First-principles data

| Compound | Space group | System | Method | Unrelaxed defect formation energy [eV] | ΔM_tot [μ_B] |
|---|---|---|---|---|---|
| Zr4CN3 | Pm-3m | neutral Zr vacancy, site 1a at 0 0 0, Zr-rich | r2SCAN | 4.17 | 0.0 |